| crystal | space group | theory | remark | result |
|---|---|---|---|---|
| tetragonal SnCdSe2 | P4/mmm | hybrid DFT (HSE06) | - | volume of the conventional unit cell 99.84 Å³; number of atoms in the cell 4 |
| orthorhombic Ta2S5 | Pmmn | DFT-PBE | doubtful: it relaxed to a cell whose proportions differ from the given one's by over 8% | volume of the unit cell (Z = 2) 421.0 Å³ |
| tetragonal AlGa4P5 | I-4m2 | optB88-vdW | - | unit cell volume 415.4 Å³; number of formula units Z 2 |
| orthorhombic NaRbCs4As2 | Amm2 | PET-OMAD-S (machine-learned potential) | - | unit cell volume (16 atoms) 661.2 Å³ |
| monoclinic Bi3SbSe3Te3 | Pm | PET-OMAD-S+D3(BJ) (machine-learned potential) | - | unit cell volume 286.9 Å³; number of formula units Z 1; volume per atom 28.69 Å³ |
| monoclinic Al2GaScO6 | Cm | MACE-MPA-0 (machine-learned potential) | - | volume of the unit cell (Z = 2) 203.9 Å³; volume per atom 10.19 Å³ |
| ZnSiAsSb | R3m | DFT-PBEsol | - | unit-cell volume (hexagonal axes, 12 atoms) 291.7 Å³; volume per atom 24.30 Å³ |
| tetragonal FeY | I41/amd | DFT (r2SCAN) | - | unit cell volume 354.2 Å³; number of atoms in the cell 16; volume per atom 22.14 Å³ |